ZnInAsSe (Pmn21) was studied in r²SCAN, where its net moment equals 0.00 μB per atom.
Within r²SCAN, SrRu2GeAs (I4mm) is found to have a lattice constant a of 4.252 Å, a lattice constant c of 10.63 Å, a density of 7.556 g/cm³ and a mean distance to the nearest neighbour of 2.608 Å.
Within r2SCAN+U, scaled to measurement, Sr2SiAs2TeO12 (C2/m) is found to have an energy of Mn²⁺'s emission from r2SCAN+U of 2.56 eV.
Within r²SCAN, Ta9Te8 (P1) is found to have a mean Bader basin volume (Ta) of 16.8 Å³ and a mean Bader basin volume (Te) of 32.1 Å³.
Within r²SCAN, ordered Mg0.5Cd0.5S (P-4m2) is found to have an electron Frohlich coupling of 0.790, an electron polaron binding of 33 meV, an electron polaron mass of 0.28 m_e, a hole Frohlich coupling of 1.72, a hole polaron binding of 74 meV and a mean longitudinal polar phonon of 42 meV.
La2Au3Si (Fmmm) was studied in r²SCAN, where its unscreened plasma energy of free electrons equals 3.07 eV, its least unscreened plasma energy over polarisations equals 2.58 eV, its lowest plasmon equals 12.28 eV, its plasmonic quality −ε1/ε2 at 633 nm equals 0.33, its sunlight absorbed by an opaque piece equals 43 % and its daylight through a 10 nm film equals 35 %.
Within r2SCAN+U, Ba2Fe2As4O11 (I4/mcm) is found to have a net moment of 0.00 μB per atom.
La5Y3O12 (I212121) (at 300 K) was studied in r²SCAN, where its frequency below which heat is carried in 100 nm grains (50%) equals 57 cm-1 and its frequency below which heat is carried in 100 nm grains (90%) equals 131 cm-1.